{"compound": "YAl3Se6", "space_group": "P2, #3", "method": "r2SCAN+rVV10", "unit cell volume (80 atoms) [Å³]": 2034}
{"compound": "LaCuTa2O7Cl", "space_group": "P4/mmm, #123", "method": "GGA-PBEsol", "cell volume [Å³]": 174.3, "number of formula units Z": 1, "volume per atom [Å³]": 14.52}
{"compound": "La3LuO6", "space_group": "P3m1, #156", "method": "optPBE-vdW", "cell volume [Å³]": 158.2, "number of atoms in the cell": 10}
{"compound": "Eu2O2H", "space_group": "R3m, #160", "method": "GGA-PBE", "unit-cell volume (hexagonal axes) [Å³]": 469.2, "number of atoms in the cell": 30}
{"compound": "Cu4Sn3Pb5", "space_group": "P-43m, #215", "method": "HSE", "cell volume V (Z = 1) [Å³]": 292.7}
{"compound": "BiSc3(BO3)4", "space_group": "R-3, #148", "method": "r²SCAN", "cell volume (hexagonal axes, Z = 3) [Å³]": 642.0}
{"compound": "La3Os4Ge16", "space_group": "I4/mmm, #139", "method": "r²SCAN", "unit cell volume (Z = 2) [Å³]": 931.0}
{"compound": "defect chalcopyrite CdGa2Te4", "method": "MACE-MPA-0 (machine-learned potential)", "conventional cell volume (Z = 2) [Å³]": 473.6}
{"compound": "SrYF5", "space_group": "C2/c, #15", "method": "r²SCAN", "unit-cell volume [Å³]": 380.5, "number of formula units Z": 4}
{"compound": "ZnS", "space_group": "P3m1, #156", "method": "MACE-MPA-0 (machine-learned potential)", "volume of the unit cell (20 atoms) [Å³]": 404.4}
{"compound": "Li4OBr2", "space_group": "I4/mmm", "method": "r2SCAN+D3(BJ)-ATM", "unit cell volume (Z = 2) [Å³]": 205.1}
{"compound": "CsRbLi2Te2", "space_group": "P4mm", "method": "PBE0", "unit cell volume [Å³]": 204.6, "number of atoms in the cell": 6}
{"compound": "3R-AgCrO2", "method": "r²SCAN", "unit-cell volume (hexagonal axes) [Å³]": 144.2, "number of atoms in the cell": 12}
{"compound": "L12 FePt3", "method": "MACE-MPA-0 (machine-learned potential)", "remark": "not the ground state", "volume of the unit cell [Å³]": 59.82, "number of atoms in the cell": 4}
{"compound": "AuAlTe2", "space_group": "I-42d", "method": "r²SCAN", "unit cell volume (Z = 4) [Å³]": 480.3, "volume per atom [Å³]": 30.02}
{"compound": "LiTi2Os3Si3", "space_group": "Amm2", "method": "GGA-PBEsol", "cell volume [Å³]": 244.8, "number of atoms in the cell": 18}
{"compound": "Zn3MoN4", "space_group": "I-42m, #121", "method": "GGA-PBEsol", "unit cell volume (16 atoms) [Å³]": 190.4}
{"compound": "Li2LuYO4", "space_group": "P21/m, #11", "method": "HSE", "unit cell volume [Å³]": 192.3, "number of formula units Z": 2}
{"compound": "Fe3Ni5", "space_group": "Pmm2, #25", "method": "GGA-PBE", "unit cell volume [Å³]": 90.16, "number of formula units Z": 1}
{"compound": "Tl2Te3", "space_group": "Cc, #9", "method": "BEEF-vdW", "cell volume V [Å³]": 779.2, "number of formula units Z": 4}
{"compound": "Ag6BiSbS4Se4", "space_group": "P1, #1", "method": "GGA-PBEsol", "unit cell volume (16 atoms) [Å³]": 403.9, "volume per atom [Å³]": 25.24}
{"compound": "Fe2PtNi9", "space_group": "Cmmm, #65", "method": "r²SCAN", "cell volume V (24 atoms) [Å³]": 269.1}
{"compound": "AsBi3P2", "space_group": "Cm, #8", "method": "HSE06+D3(BJ)", "unit cell volume (12 atoms) [Å³]": 310.1}
{"compound": "Hf7ZrSi2C4", "space_group": "Cm, #8", "method": "GGA-PBEsol", "cell volume V (28 atoms) [Å³]": 425.4, "volume per atom [Å³]": 15.19}